First-principles data

According to PBEsol, HgZnSeTe (Pmn21, No. 31) has a calculated bandgap energy of 0.00 eV.
According to PBE0-1/3, In3YSb2Se6 (Cm, No. 8) has a calculated bandgap energy of 2.34 eV.
At the r2SCANh level, LaPbO2Br (I4mm, No. 107) shows a calculated bandgap energy of 4.04 eV.
According to HSE06, RaBe2As2 (I4/mmm, No. 139) has a calculated bandgap energy of 0.86 eV.
At the r2SCAN level, Na2ZnGeSe4 (Pc, No. 7) shows a calculated bandgap energy of 2.22 eV.
At the r2SCAN+rVV10 level, AgNbSiS4 (P21/c) shows a calculated bandgap energy of 0.00 eV.
At the HSE06 level, Na6Mn3Br14 (P3, No. 143) shows a calculated bandgap energy of 1.28 eV.
According to PBEsol+SOC, FeBr2 (C2/m, No. 12) (remark: not the ground state) has a calculated bandgap energy of 0.00 eV.